DFT results

SbGaO$_{3}$ [Pnma] / r2SCAN / conventional cell volume: 229.1 Å³ / number of atoms in the cell: 20
Heusler TiRu$_{2}$Sn [Fm$\bar{3}$m] / rSCAN / conventional cell volume: 244.8 Å³ / number of formula units Z: 4
YAB (yttrium aluminium borate) [R32] / r²SCAN+rVV10 / conventional cell volume (hexagonal axes, Z = 3): 536.4 Å³
ZrPt$_{3}$Se$_{6}$Te$_{2}$ [P3m1] / r²SCAN+D3(BJ) / conventional cell volume (Z = 1): 277.6 Å³
CdSnZn$_{2}$Te$_{4}$ [C2/m] / r2SCAN / conventional cell volume: 424.4 Å³ / number of atoms in the cell: 16
TiW$_{2}$ [P$\bar{3}$m1] / MS1 / conventional cell volume (Z = 1): 47.29 Å³ / volume per atom: 15.76 Å³
CaPb$_{4}$Te$_{2}$Se$_{3}$ [Cm] / r2SCAN / conventional cell volume (20 atoms): 624.3 Å³
C$_{9}$H$_{21}$AuBr$_{5}$P [Cc] / r²SCAN+rVV10 / conventional cell volume: 1739 Å³ / number of formula units Z: 4 / volume per atom: 11.75 Å³
In$_{2}$AlBAs$_{4}$ [Amm2] / r²SCAN+D3(BJ) / conventional cell volume: 363.0 Å³ / number of atoms in the cell: 16
PtNi$_{3}$SiGe$_{3}$ [Pm] / PBEsol / conventional cell volume (Z = 1): 109.2 Å³ / volume per atom: 13.65 Å³
CsCuHfS3 [Pnma] / r2SCAN / conventional cell volume: 593.5 Å³ / number of atoms in the cell: 24
Cd(C$_{4}$H$_{3}$O$_{2}$N$_{2}$)Cl·H$_{2}$O [P2$_{1}$/c] / r²SCAN+rVV10 / conventional cell volume (64 atoms): 686.7 Å³ / volume per atom: 10.73 Å³
ordered Na$_{0.5}$Li$_{0.5}$S [P3m1] / SevenNet-0+D3(BJ) (machine-learned potential) / conventional cell volume (16 atoms): 287.4 Å³
VCo$_{2}$Ni [R$\bar{3}$m] / PBEsol / conventional cell volume (hexagonal axes): 379.3 Å³ / number of formula units Z: 9
La$_{2}$PdSe$_{4}$ [I$\bar{4}$2d] / r²SCAN+rVV10 / conventional cell volume: 717.4 Å³ / number of atoms in the cell: 28
BaNiCo$_{2}$F$_{8}$ [P$\bar{1}$] / r²SCAN+U / conventional cell volume: 169.6 Å³ / number of formula units Z: 1 / volume per atom: 14.13 Å³
Pt3AuB [P-62m] / r2SCAN / conventional cell volume: 215.2 Å³ / number of formula units Z: 3
La$_{2}$Ru$_{3}$Fe$_{3}$Si$_{4}$ [P2/m] / PBE / conventional cell volume: 191.0 Å³ / number of atoms in the cell: 12
Cd4As2Se [P-6m2] / PBEsol / conventional cell volume (Z = 1): 201.8 Å³
Li$_{5}$PSe [P4/mmm] / MS2 / conventional cell volume: 105.0 Å³ / number of formula units Z: 1 / volume per atom: 15.00 Å³
Rb$_{2}$Zn$_{3}$Sn$_{2}$S$_{8}$ [C2] / r2SCAN / conventional cell volume: 726.6 Å³ / number of formula units Z: 2
rock-salt strontium monotelluride / WC / conventional cell volume: 288.9 Å³ / number of formula units Z: 4
L10 AuCu / PBE / conventional cell volume: 30.00 Å³ / number of atoms in the cell: 2
zinc-blende GaP [F-43m] / HSE06+D3 / conventional cell volume: 157.9 Å³ / number of atoms in the cell: 8